| Compound | Symmetry | Functional | Effective mass of electrons in the (001) plane [m₀] | Electron effective mass along c [m₀] |
|---|---|---|---|---|
| LiTlHgF$_{6}$ | #163 | DFT-r2SCAN | 0.49 | 0.51 |